Simulation summary

According to r²SCAN, from the Fermi surface, AgZn3 (P-6m2) has a mean plasma frequency of 8.21 eV. At the r²SCAN, from the Fermi surface level, V2GeC (P63/mmc) shows a mean plasma frequency of 4.21 eV.